DFT results

InAu₂Ag [P4/mmm, no. 123]
functional: r2SCAN-L
remark: doubtful: the cell and its end members may not have kept one structure
energy of mixing from Ag3In and Au3In in the Pm-3m structure: -51.78 meV/atom